Computed values

With DFT (r2SCAN), we obtain for TiLaO3Br (C2/m, #12) a CBM effective mass of 9.70 m_0.
With PBEsol+D3(BJ), we obtain for SrBaPCl (R3m, #160) a CBM effective mass of 0.43 m_0.
With r2SCAN+rVV10, we obtain for ordered SnI1.75Br0.25 (P3m1, #156) a CBM effective mass of 0.53 m_0.
Calculations on thallium mercury aluminum chloride (TlHg2AlCl4) (P1, #1) with r2SCAN+rVV10 yield a CBM effective mass of 0.61 m_0.